Ac₂CGe₂Sc₂ in I4/mmm, #139 by r2SCAN meta-GGA => solar-weighted absorptance of an optically thick sample 54 %, light transmittance τv of a 10 nm layer 35 %, spectral width of the hyperbolic regime 0.00 eV, average interband ε₂ between 800 and 2500 nm 20
EuAmZrTiO6 in F-43m by r2SCAN+U => solar-weighted absorptance of an optically thick sample 81 %, light transmittance τv of a 10 nm layer 88 %, average interband ε₂ between 800 and 2500 nm 5.7
Nb3N in Pnma by r2SCAN meta-GGA => solar-weighted absorptance of an optically thick sample 40 %, light transmittance τv of a 10 nm layer 16 %, spectral width of the hyperbolic regime 0.00 eV, average interband ε₂ between 800 and 2500 nm 51